DFT results

compound & space group & case & method & result \\
\hline
ScRhIn2 & Cmcm, orthorhombic & - & r²SCAN & mean imaginary dielectric constant ε₂ due to interband transitions at wavelengths of 800 to 2500 nm 22 \\
C20H32Ag2N6O6P2 & P-1 & - & r²SCAN+rVV10 & elastic stiffness C24 5.0 GPa; elastic stiffness C25 -1.9 GPa; elastic stiffness C26 -3.8 GPa; elastic stiffness C34 -1.2 GPa; elastic stiffness C35 -1.3 GPa; elastic stiffness C36 0.1 GPa \\
Pd8Al2Sn & C2/m, monoclinic & - & r²SCAN & imaginary part of the interband dielectric function at 0.5 eV 66; imaginary part of the interband dielectric function at 0.75 eV 41; imaginary part of the interband dielectric function at 1 eV 27; imaginary part of the interband dielectric function at 1.25 eV 22; imaginary part of the interband dielectric function at 1.5 eV 18; imaginary part of the interband dielectric function at 2 eV 15 \\
Cs3K2VF9 & C2/m, monoclinic & - & r²SCAN+U & J_s 0.038 T \\
MnV3(PO4)4 & Pm, monoclinic & - & r²SCAN+U & conduction-band density-of-states effective mass 4.7 m_e; N_c at room temperature 2.6e+20 cm^-3; energy separation to the next conduction band of the same spin 0.43 eV; opposite-spin CB edge relative to the overall CB minimum 1.51 eV; effective mass of a hole (m*_h) 5.1 m_e; hole DOS effective mass 4.2 m_e \\
MoSTe/WTeS bilayer & - & - & HSE06 with r²SCAN's spin-orbit shift & computed energy gap of WTeS 1.65 eV; computed energy gap of MoSTe 1.49 eV \\
thorium hexaboride & Pm-3m, cubic & - & r²SCAN & g(E_F) 0.20 per eV per atom \\
ordered Hf0.5Zr0.5O2 & Pc, monoclinic & Ga–Y defect pair (Ga(Hf)–Y(Hf)), ordered alloy structure & r²SCAN & pair binding energy for (Ga(Hf)-Y(Hf))[-] from Ga(Hf)[0] + Y(Hf)[-] (positive if bound) 0.18 eV; pair binding energy for (Ga(Hf)-Y(Hf))[2-] from Ga(Hf)[-] + Y(Hf)[-] (positive if bound) -0.05 eV \\
Cs2SnSe3 & C2/m & (11-2) surface & r²SCAN+rVV10 & surface energy per unit area 0.26 J m-2 \\
V3PtC & Imma & - & r²SCAN & R at λ = 450 nm 55 %; R at λ = 550 nm 52 %; R at λ = 633 nm 54 %; R at λ = 650 nm 55 % \\
MoAl2 & Cmmm, orthorhombic & - & HSE & lowest zone-center optical phonon frequency (negative if imaginary) 149.8 cm-1 \\
CrWO4 & Cmmm, orthorhombic & - & r²SCAN+U & highest magnetic moment on any atom 2.47 μB; J_s 0.73 T; magnetic energy difference ΔE = E_other − E_FM (lowest-energy other order) 12 meV per magnetic atom \\